Computed values

Cu₉Se₈ (space group Fm-3m); PBEsol; unit cell volume (Z = 4) 1246 Å³; volume per atom 18.32 Å³
ScInTe₂ (space group C2/m); r2SCAN; unit cell volume 246.9 Å³; number of formula units Z 2
half-Heusler HfPtPb; PBEsol; cell volume V 261.2 Å³; number of atoms in the cell 12; volume per atom 21.77 Å³
HfPt2Ag (space group I4/mmm); HSE06; unit-cell volume 132.6 Å³; number of formula units Z 2